Computed values

SCAN predicts that HfCrTiN₃ (hafnium chromium titanium nitride) (P3m1, trigonal) (remark: not the ground state) has a magnetic moment per formula unit of 1.98 μB.
r²SCAN+rVV10 gives CdIn₂SiAs₄ (I4̄2m, tetragonal) a magnetic moment per formula unit of 0.00 μB.
GGA-PBEsol gives Mn₄NiC₂As (P6̄m2, hexagonal) (remark: another spin order may be lower) a magnetic moment per formula unit of 8.29 μB.
r²SCAN+U gives gamma-Fe₂WO₆ a magnetic moment per formula unit of 0.00 μB.
r²SCAN+rVV10 predicts that GeAsF7 (R3m) has a magnetic moment per formula unit of 0.00 μB.
r²SCAN gives KI (potassium iodide) (P6₃/mmc, hexagonal) a magnetic moment per formula unit of 0.00 μB.
r²SCAN+rVV10 predicts that brannerite-type ThTi₂O₆ has a magnetic moment per formula unit of 0.00 μB.
rMS-RPBEl predicts that MgTi3Cu4 (R-3m) (remark: another spin order may be lower) has a magnetic moment per formula unit of 2.38 μB.
HSE06 gives MnPtCl₆ (manganese platinum chloride) (R3̄, rhombohedral) a magnetic moment per formula unit of 0.00 μB.
r²SCAN predicts that the Y-Mg compound Y₅Mg (C2/m, monoclinic) has a magnetic moment per formula unit of 0.00 μB.
r²SCAN predicts that MgNpTiO₆ (magnesium neptunium titanium oxide) (P4₂nm, tetragonal) has a magnetic moment per formula unit of 0.00 μB.
r²SCAN+rVV10 gives CsHf₁₅N₁₈ (cesium hafnium nitride) (P6̄2m, hexagonal) a magnetic moment per formula unit of 0.00 μB.
r²SCAN predicts that AlCrO₃ (aluminum chromium oxide) (R3c, rhombohedral) has a magnetic moment per formula unit of 3.0 μB.
PBEsol+SOC gives NbFeAs (niobium iron arsenide) (P6̄2m, hexagonal) (remark: not the ground state) a magnetic moment per formula unit of 0.48 μB.
r²SCAN gives RbSn3As3 (Pnma) a magnetic moment per formula unit of 0.00 μB.
r²SCAN+rVV10 predicts that CdIn₂GeP₄ (I4̄2m, tetragonal) has a magnetic moment per formula unit of 0.00 μB.